Computed values

At the r²SCAN level, Ag2Nb3AsS6 (#38) shows an average Bader charge of Ag of 0.34 e, an average Bader charge of Nb of 1.59 e, an average Bader charge of As of 0.06 e and an average Bader charge of S of -0.92 e. According to r²SCAN, Mo2N (Pmmn) has an average Bader charge of Mo of 0.75 e and an average Bader charge of N of -1.49 e. At the r²SCAN level, Zr3NiIr2ZnGa2 (Amm2) shows an average Bader charge of Zr of 1.68 e, an average Bader charge of Ni of -0.89 e, an average Bader charge of Ir of -1.93 e, an average Bader charge of Zn of -0.14 e and an average Bader charge of Ga of -0.08 e. According to r2SCAN+rVV10, BaYSe2 (#160) has an average Bader charge of Ba of 1.18 e, an average Bader charge of Y of 1.82 e and an average Bader charge of Se of -1.50 e.